PET-OMAD-S (machine-learned potential) run on AlB2-type B2Zr finished: unit-cell volume (Z = 1) = 30.23 Å³, volume per atom = 10.08 Å³
r²SCAN run on HMn2Zn [I-4m2] finished: unit-cell volume (Z = 2) = 91.04 Å³, volume per atom = 11.38 Å³
r2SCAN+rVV10 run on Bi2GaIn [I-42d] finished: unit-cell volume = 552.3 Å³, number of formula units Z = 4
BLYP run on ScSI [Pmmn] (remark: it relaxed far from the starting structure) finished: unit-cell volume = 314.6 Å³, number of atoms in the cell = 6
GGA-PBEsol run on Ta3Al2C [P4132] finished: unit-cell volume (Z = 4) = 347.3 Å³, volume per atom = 14.47 Å³
RPBE run on delta-NW finished: unit-cell volume = 20.94 Å³, number of formula units Z = 1
r2SCAN+U run on Ni3O6Pb [R3] finished: unit-cell volume (hexagonal axes) = 311.1 Å³, number of formula units Z = 3
mBEEF run on TiTaGe [P4/nmm] finished: unit-cell volume = 94.59 Å³, number of atoms in the cell = 6
r2SCAN+rVV10 run on α-B2O3 [P3121] finished: unit-cell volume (15 atoms) = 132.7 Å³
GGA-PBEsol run on CaCu2Si2 [I4/mmm] finished: unit-cell volume (Z = 2) = 157.9 Å³
GGA-PBEsol run on GeSSe [I2_12_12_1] finished: unit-cell volume (12 atoms) = 301.7 Å³
HSE run on Ca2CdSb2 [Cmc2_1] finished: unit-cell volume (Z = 4) = 601.4 Å³
r²SCAN run on IrRu5V4 [C2/m] finished: unit-cell volume (20 atoms) = 270.4 Å³, volume per atom = 13.52 Å³
HSE run on AlK2LiP2 [Ibam] finished: unit-cell volume = 551.8 Å³, number of atoms in the cell = 24
r2SCAN+rVV10 run on As2BaCaZn [Cmc2_1] finished: unit-cell volume = 525.8 Å³, number of formula units Z = 4, volume per atom = 26.29 Å³
SG4 run on IrSi2 [P-62m] finished: unit-cell volume (Z = 3) = 121.9 Å³